{"compound": "Ge2PdPt7", "space_group": "Cm", "method": "r2SCAN+rVV10", "unit cell volume (20 atoms) [Å³]": 317.5, "volume per atom [Å³]": 15.87}
{"compound": "Li2AlInW4O16", "space_group": "C2", "method": "PET-OMat-S (machine-learned potential)", "unit cell volume [Å³]": 546.5, "number of formula units Z": 2}
{"compound": "BaLaTi2O5N", "space_group": "P1", "method": "r2SCAN", "unit cell volume (20 atoms) [Å³]": 252.2}
{"compound": "Au8Ga2Sn", "space_group": "C2/m", "method": "r2SCAN", "unit cell volume (Z = 2) [Å³]": 425.5, "volume per atom [Å³]": 19.34}
{"compound": "NiCu3", "space_group": "R-3m", "method": "r2SCAN", "unit cell volume (hexagonal axes) [Å³]": 133.6, "number of formula units Z": 3}
{"compound": "HgO6PdSe", "space_group": "P-31c", "method": "r2SCAN+rVV10", "unit cell volume (Z = 2) [Å³]": 213.3}
{"compound": "GaInSeTe", "space_group": "P6_3mc", "method": "HSE06+D3", "unit cell volume (8 atoms) [Å³]": 245.8}
{"compound": "Al3GaPSb3", "space_group": "Amm2", "method": "PET-MAD-S 1.6 (machine-learned potential)", "unit cell volume [Å³]": 430.0, "number of formula units Z": 2, "volume per atom [Å³]": 26.88}
{"compound": "Au7Fe", "space_group": "Fm-3m", "method": "PBEsol", "unit cell volume [Å³]": 538.5, "number of atoms in the cell": 32}
{"compound": "MoO9W2", "space_group": "P4/mmm", "method": "PET-MAD-S 1.6 (machine-learned potential)", "unit cell volume [Å³]": 163.8, "number of formula units Z": 1, "volume per atom [Å³]": 13.65}
{"compound": "Hg6SSeTe4", "space_group": "P3m1", "method": "PBEsol", "unit cell volume (Z = 1) [Å³]": 383.5}
{"compound": "CaGe3Ni", "space_group": "I4mm", "method": "r2SCAN", "unit cell volume [Å³]": 180.5, "number of atoms in the cell": 10, "volume per atom [Å³]": 18.05}
{"compound": "B2Ta", "space_group": "Pmmn", "method": "MACE-MPA-0 (machine-learned potential)", "unit cell volume [Å³]": 61.99, "number of atoms in the cell": 6}
{"compound": "Gd5Ru2", "space_group": "C2/c", "method": "r2SCAN", "unit cell volume (Z = 4) [Å³]": 745.1}
{"compound": "K6MnS4", "space_group": "P6_3mc", "method": "r2SCAN+rVV10", "unit cell volume (22 atoms) [Å³]": 632.3, "volume per atom [Å³]": 28.74}
{"compound": "CoHf4Ir4Ni3Zr4", "space_group": "P-43m", "method": "HSE06", "unit cell volume (16 atoms) [Å³]": 271.8, "volume per atom [Å³]": 16.99}